Simulation summary

When a neutral vacant vanadium site (Va$_{\mathrm{V}}$) in hexagonal V$_{4}$CP$_{2}$ (P-62m) (Wyckoff 6k, frac. coords. 0.21 0.76 0.5, μ_V at the V-rich limit) is calculated with r2SCAN meta-GGA, the unrelaxed formation energy is 2.63 eV.
We ran r²SCAN+rVV10 on a neutral S vacancy in Mo2SeS3 (P-6m2) (site 2g at 0 0 0.31, S-rich) and found that its unrelaxed formation energy is 3.38 eV and its change of net moment is 0.0 μB.
We ran r2SCAN meta-GGA on a neutral vacant C site (Va$_{\mathrm{C}}$) in rhombohedral Ta$_{6}$C$_{3}$N (R3) (3a position, fractional coordinates 0, 0, 0.91, carbon-rich environment) and found that its unrelaxed formation energy is 1.35 eV and its change of net moment is 0.0 μB.
We ran r2SCAN meta-GGA on a neutral vacant Si site (Va$_{\mathrm{Si}}$) in orthorhombic zinc silicon nitride (μ_Si at the Si-rich limit) and found that its unrelaxed formation energy is 12.26 eV and its change of net moment is 0.0 μB.